Simulation summary

Calculations on a neutral Te vacancy in Nb2Te3 in C2/m (site 4i at 0.38 0 0.85, Te-rich) with r²SCAN+rVV10 yield an energy of formation with atoms fixed at their unrelaxed positions of 2.75 eV and a change in total magnetic moment of 0.0 μB. With r2SCAN, we obtain for a neutral Nb vacancy in Gd3NbO7 in Cmcm (Nb-rich) an energy of formation with atoms fixed at their unrelaxed positions of 18.60 eV and a change in total magnetic moment of 1 μB. Calculations on the $\mathrm{Vac_{La}}^{×}$ defect in La$_4$FeSb$_2$S$_{10}$ in Pbcm, #57 (site 4d at 0.19 0.62 0.25, La-rich) with r2SCAN yield an energy of formation with atoms fixed at their unrelaxed positions of 6.53 eV and a change in total magnetic moment of 1 μB. Calculations on the $\mathrm{Vac_{Fe}}^{×}$ defect in FeIr$_3$ in Pm$\bar{3}$m, #221 (Fe-rich) with r2SCAN yield an energy of formation with atoms fixed at their unrelaxed positions of 2.63 eV and a change in total magnetic moment of 4.2 μB. With r2SCAN, we obtain for the $\mathrm{Vac_{Ti}}^{×}$ defect in TiN (Ti-rich) an energy of formation with atoms fixed at their unrelaxed positions of 3.93 eV and a change in total magnetic moment of 0.0 μB. With r2SCAN, we obtain for the $\mathrm{Vac_{Pu}}^{×}$ defect in Na$_4$PuO$_4$(OH)$_3$·2H$_2$O in P$\bar{1}$, #2 (Pu-rich) an energy of formation with atoms fixed at their unrelaxed positions of 21.40 eV and a change in total magnetic moment of -4 μB. With r2SCAN, we obtain for a neutral S vacancy in PbNb3S6 in P63/mcm (S-rich) an energy of formation with atoms fixed at their unrelaxed positions of 3.72 eV. With r2SCAN, we obtain for a neutral Fe vacancy in Fe11Si5 in Pm-3m (site 3c at 0 0.5 0.5, Fe-rich) an energy of formation with atoms fixed at their unrelaxed positions of 1.62 eV and a change in total magnetic moment of 2 μB. With r2SCAN, we obtain for a neutral Sc vacancy in ScCrC2 in P63/mmc (Sc-rich) an energy of formation with atoms fixed at their unrelaxed positions of 4.44 eV and a change in total magnetic moment of 1.4 μB. Calculations on the $\mathrm{Vac_{Sc}}^{×}$ defect in Sc$_3$Pd$_{12}$Sn in P4/mmm, #123 (site 1a at 0 0 0, Sc-rich) with r2SCAN yield an energy of formation with atoms fixed at their unrelaxed positions of 4.97 eV and a change in total magnetic moment of 0.0 μB. With r2SCAN, we obtain for the $\mathrm{Vac_{Mn}}^{×}$ defect in MnFe$_8$ in I4/mmm, #139 (Mn-rich) an energy of formation with atoms fixed at their unrelaxed positions of 2.01 eV and a change in total magnetic moment of 6.2 μB. Calculations on the $\mathrm{Vac_{Ni}}^{×}$ defect in CoNi$_3$Si$_8$ in Pm$\bar{3}$m, #221 (Ni-rich) with r2SCAN yield an energy of formation with atoms fixed at their unrelaxed positions of 3.26 eV and a change in total magnetic moment of 0.0 μB.